Task: estimate the DFT-HSE06 result for Mg1 O3 Zr1 (R-3, #148).
Answer: calculated min. direct gap 6.25 eV

Q: What does r2SCAN+rVV10 give for H6 Na2 O6 Ti1 (R-3, #148)?
A: The electron density-of-states effective mass is 27 m_0, the effective DOS Nc (T = 300 K) is 3.6e+21 cm^-3, the spacing of the two lowest CBs is 0.23 eV, the hole eff. mass is 9.6 m_0, the DOS effective mass m*_DOS (holes) is 24 m_0 and the effective density of states at the valence band edge at 300 K is 2.9e+21 cm^-3.

Task: estimate the r2SCAN+rVV10 result for I4/mmm MoSi2(001) on R3m InGaZnO4(11-20).
Answer: shortest distance across the interface 1.70 Å and interfacial dipole 0.71 eV

Q: What does DFT-r2SCAN give for AuAsO4 (I-4)?
A: The conduction-band Fröhlich electron–phonon coupling constant is 1.59, the conduction-band polaron binding energy is 124 meV, the Fröhlich electron-phonon coupling parameter for holes is 2.32 and the effective LO phonon energy ħω_LO is 77 meV.

Q: What does r2SCAN+rVV10 give for Cl5 Ge1 Pb1 Tl1 (C2/c, #15)?
A: The ΔE_hull is 93 meV/atom, the cohesive energy is 3.15 eV per atom, the density is 4.42 g/cm3 and the energy of formation including the spin-orbit interaction is -1.081 eV per atom.

Task: estimate the DFT-r2SCAN result for Al3 Ca3 Pt1 Sn2 (P-62m, #189).
Answer: formation energy from the elements -0.73 eV per atom

Q: What does DFT-r2SCAN give for Rh2Pt5Cu2 (C2/m)?
A: The 4d-projected electron count per Rh site in the occupied bands is 8.2, the occupied Rh 4d band centre relative to EF is -2.71 eV, the 5d-projected electron count per Pt site in the occupied bands is 9.0, the occupied Pt 5d band centre relative to EF is -3.43 eV, the 3d-projected electron count per Cu site in the occupied bands is 9.7 and the occupied Cu 3d band centre relative to EF is -2.45 eV.

Task: estimate the DFT-r2SCAN result for Al4 Ba1 (I4/mmm, #139) (remark: metallic, and in good metals electrons carry most of the heat).
Answer: κe (Wiedemann–Franz, 300 K) 30 W m-1 K-1, bulk/shear modulus ratio 1.46, speed of sound (longitudinal) 5.49 km s⁻¹, transverse wave speed cT 3.28 km s⁻¹, mean sound speed 3.63 km s⁻¹, θD 377 K and minimum phonon thermal conductivity 0.81 W m-1 K-1